First-principles data

Task: estimate the PET-OMAD-S (machine-learned potential) result for rhombohedral barium hexafluorostannate (BaSnF6) [R-3].
Answer: unit cell volume (hexagonal axes) 351.3 Å³, number of formula units Z 3 and volume per atom 14.64 Å³

Task: estimate the DFT-PBEsol result for tetragonal Co2ZrSi2 [I4/mmm].
Answer: volume of the conventional unit cell 132.2 Å³ and number of formula units Z 2

Q: What does r²SCAN+rVV10 give for tetragonal Zr2Ga [I4/mcm]?
A: The unit cell volume (12 atoms) is 242.0 Å³.

Task: estimate the DFT-r2SCAN result for ZnSbF5 [Cc].
Answer: cell volume 416.6 Å³ and number of atoms in the cell 28